First-principles data

Q: What does HSE06 hybrid DFT give for BaGa3Pt (I4mm)?
A: The unit cell volume is 220.3 Å³, the number of formula units Z is 2 and the volume per atom is 22.03 Å³.

Task: estimate the HSE06 hybrid DFT result for Be3(BO3)(CO3)(OH) (P1).
Answer: unit cell volume (13 atoms) 115.7 Å³ and volume per atom 8.900 Å³

Task: estimate the PBEsol+U result for GdSn (Pm-3m).
Answer: unit cell volume (Z = 1) 53.25 Å³

Task: estimate the r2SCAN meta-GGA result for LaMoON2 (P21/c).
Answer: unit cell volume 508.8 Å³ and number of formula units Z 8

Q: What does CHGNet 0.3.0 (machine-learned potential) give for B2 VRu (Pm-3m)?
A: The unit cell volume is 27.35 Å³, the number of formula units Z is 1 and the volume per atom is 13.67 Å³.

Task: estimate the AM05 result for CdHg3STe3 (Amm2).
Answer: unit cell volume 532.0 Å³ and number of formula units Z 2

Q: What does HSE06 hybrid DFT give for SeTeZn2 (Cm)?
A: The unit cell volume is 415.6 Å³, the number of formula units Z is 4 and the volume per atom is 25.98 Å³.

Q: What does PET-OMat-S (machine-learned potential) give for Mg2Sc2Au (I4/mmm)?
A: The unit cell volume is 219.4 Å³, the number of atoms in the cell is 10 and the volume per atom is 21.94 Å³.

Task: estimate the r²SCAN+rVV10 result for Na2O6SiTe (R3).
Answer: unit cell volume (hexagonal axes) 336.6 Å³ and number of formula units Z 3

Task: estimate the r2SCAN meta-GGA result for CrInMgS4 (Imma).
Answer: unit cell volume (28 atoms) 578.5 Å³

Q: What does r2SCAN meta-GGA give for Ag2CaI6Sr (R-3)?
A: The unit cell volume (hexagonal axes, 30 atoms) is 1229 Å³.

Task: estimate the EAM (force field) result for B2 CoAl (Pm-3m).
Answer: unit cell volume 26.15 Å³ and number of formula units Z 1